First-principles data

Within r2SCAN meta-GGA, CaAuIn2 [Cmcm] is found to have a mean phonon frequency ⟨ω⟩ for Ca atoms of 148 1/cm, a mean phonon frequency ⟨ω⟩ for Au atoms of 77 1/cm and a mean phonon frequency ⟨ω⟩ for In atoms of 105 1/cm.
Within r2SCAN+rVV10, HgNO2 [P21/c] is found to have a mean phonon frequency ⟨ω⟩ for Hg atoms of 72 1/cm, a mean phonon frequency ⟨ω⟩ for N atoms of 666 1/cm and a mean phonon frequency ⟨ω⟩ for O atoms of 428 1/cm.
Within r2SCAN meta-GGA, YHSe [#187] is found to have a mean phonon frequency ⟨ω⟩ for Y atoms of 164 1/cm, a mean phonon frequency ⟨ω⟩ for H atoms of 1001 1/cm and a mean phonon frequency ⟨ω⟩ for Se atoms of 155 1/cm.
SrLa2Te4 [I-42d] was studied in r2SCAN+rVV10, where its mean phonon frequency ⟨ω⟩ for Sr atoms equals 105 1/cm, its mean phonon frequency ⟨ω⟩ for La atoms equals 95 1/cm and its mean phonon frequency ⟨ω⟩ for Te atoms equals 96 1/cm.
Within r2SCAN meta-GGA, Hf$_2$CN [#166] is found to have a mean phonon frequency ⟨ω⟩ for Hf atoms of 150 1/cm, a mean phonon frequency ⟨ω⟩ for C atoms of 598 1/cm and a mean phonon frequency ⟨ω⟩ for N atoms of 473 1/cm.
Within r2SCAN meta-GGA, Ag$_2$SiS$_3$ [#36] is found to have a mean phonon frequency ⟨ω⟩ for Ag atoms of 63 1/cm, a mean phonon frequency ⟨ω⟩ for Si atoms of 369 1/cm and a mean phonon frequency ⟨ω⟩ for S atoms of 257 1/cm.
hexagonal elpasolite Cs2NaAlF6 [R-3m] was studied in r2SCAN meta-GGA, where its mean phonon frequency ⟨ω⟩ for Cs atoms equals 72 1/cm, its mean phonon frequency ⟨ω⟩ for Na atoms equals 203 1/cm, its mean phonon frequency ⟨ω⟩ for Al atoms equals 450 1/cm and its mean phonon frequency ⟨ω⟩ for F atoms equals 284 1/cm.
Within r2SCAN meta-GGA, X2-Er$_2$SiO$_5$ [#15] is found to have a mean phonon frequency ⟨ω⟩ for Er atoms of 140 1/cm, a mean phonon frequency ⟨ω⟩ for Si atoms of 599 1/cm and a mean phonon frequency ⟨ω⟩ for O atoms of 474 1/cm.
GaTe [#160] was studied in r2SCAN+rVV10, where its mean phonon frequency ⟨ω⟩ for Ga atoms equals 161 1/cm and its mean phonon frequency ⟨ω⟩ for Te atoms equals 109 1/cm.
Within r2SCAN+U, Mn$_2$SrF$_6$ [#12] is found to have a mean phonon frequency ⟨ω⟩ for Sr atoms of 132 1/cm, a mean phonon frequency ⟨ω⟩ for Mn atoms of 206 1/cm and a mean phonon frequency ⟨ω⟩ for F atoms of 251 1/cm.
AgSbTeO$_6$ [#163] was studied in r2SCAN meta-GGA, where its mean phonon frequency ⟨ω⟩ for Ag atoms equals 75 1/cm, its mean phonon frequency ⟨ω⟩ for Sb atoms equals 230 1/cm, its mean phonon frequency ⟨ω⟩ for Te atoms equals 248 1/cm and its mean phonon frequency ⟨ω⟩ for O atoms equals 464 1/cm.
Within r2SCAN meta-GGA, SrN$_2$ [#139] is found to have a mean phonon frequency ⟨ω⟩ for Sr atoms of 129 1/cm and a mean phonon frequency ⟨ω⟩ for N atoms of 459 1/cm.
TlPO$_3$ [#14] was studied in r2SCAN meta-GGA, where its mean phonon frequency ⟨ω⟩ for Tl atoms equals 43 1/cm, its mean phonon frequency ⟨ω⟩ for P atoms equals 617 1/cm and its mean phonon frequency ⟨ω⟩ for O atoms equals 495 1/cm.
ReGaSi [P4/nmm] was studied in r2SCAN meta-GGA, where its mean phonon frequency ⟨ω⟩ for Re atoms equals 164 1/cm, its mean phonon frequency ⟨ω⟩ for Ga atoms equals 185 1/cm and its mean phonon frequency ⟨ω⟩ for Si atoms equals 355 1/cm.
Within r2SCAN+rVV10, Ga$_2$MgTe$_4$ [#121] is found to have a mean phonon frequency ⟨ω⟩ for Mg atoms of 236 1/cm, a mean phonon frequency ⟨ω⟩ for Ga atoms of 157 1/cm and a mean phonon frequency ⟨ω⟩ for Te atoms of 102 1/cm.
Within r2SCAN+rVV10, Cs$_2$Ge$_2$S$_5$ [#15] is found to have a mean phonon frequency ⟨ω⟩ for Cs atoms of 55 1/cm, a mean phonon frequency ⟨ω⟩ for Ge atoms of 209 1/cm and a mean phonon frequency ⟨ω⟩ for S atoms of 229 1/cm.
BaPdPtO6 [P312] was studied in r2SCAN meta-GGA, where its average phonon frequency ⟨ω⟩ equals 350 1/cm, its T$_D$ derived from the average phonon frequency equals 672 K, its widest phononic band gap equals 128 1/cm, its vibrational energy at 0 K equals 65.1 meV atom⁻¹ and its constant-volume specific heat (Cv, 298 K) equals 0.321 kJ/(kg K).
Within r2SCAN+rVV10, Ca$_3$SrTe$_4$ [#65] is found to have a mean phonon frequency ⟨ω⟩ for Sr atoms of 115 1/cm, a mean phonon frequency ⟨ω⟩ for Ca atoms of 155 1/cm and a mean phonon frequency ⟨ω⟩ for Te atoms of 92 1/cm.
Na8SnSb4 [Fd-3m] was studied in r2SCAN+rVV10, where its mean phonon frequency ⟨ω⟩ for Na atoms equals 134 1/cm, its mean phonon frequency ⟨ω⟩ for Sn atoms equals 122 1/cm and its mean phonon frequency ⟨ω⟩ for Sb atoms equals 90 1/cm.
Within r2SCAN meta-GGA, BeY$_2$O$_4$ [#62] is found to have a mean phonon frequency ⟨ω⟩ for Y atoms of 192 1/cm, a mean phonon frequency ⟨ω⟩ for Be atoms of 709 1/cm and a mean phonon frequency ⟨ω⟩ for O atoms of 431 1/cm.
Within r2SCAN meta-GGA, Ho$_3$LiGe$_2$O$_8$F$_2$ [#15] is found to have a mean phonon frequency ⟨ω⟩ for Li atoms of 301 1/cm, a mean phonon frequency ⟨ω⟩ for Ho atoms of 141 1/cm, a mean phonon frequency ⟨ω⟩ for Ge atoms of 303 1/cm, a mean phonon frequency ⟨ω⟩ for O atoms of 463 1/cm and a mean phonon frequency ⟨ω⟩ for F atoms of 265 1/cm.
Nb$_2$SrKO$_6$F [#71] was studied in r2SCAN meta-GGA, where its mean phonon frequency ⟨ω⟩ for K atoms equals 115 1/cm, its mean phonon frequency ⟨ω⟩ for Sr atoms equals 129 1/cm, its mean phonon frequency ⟨ω⟩ for Nb atoms equals 265 1/cm, its mean phonon frequency ⟨ω⟩ for O atoms equals 416 1/cm and its mean phonon frequency ⟨ω⟩ for F atoms equals 264 1/cm.
Within r2SCAN meta-GGA, antifluorite Mg$_2$Si is found to have a mean phonon frequency ⟨ω⟩ for Mg atoms of 218 1/cm and a mean phonon frequency ⟨ω⟩ for Si atoms of 255 1/cm.
FeBa$_2$O$_3$F [#129] was studied in r2SCAN+U, where its mean phonon frequency ⟨ω⟩ for Ba atoms equals 112 1/cm, its mean phonon frequency ⟨ω⟩ for Fe atoms equals 254 1/cm, its mean phonon frequency ⟨ω⟩ for O atoms equals 358 1/cm and its mean phonon frequency ⟨ω⟩ for F atoms equals 171 1/cm.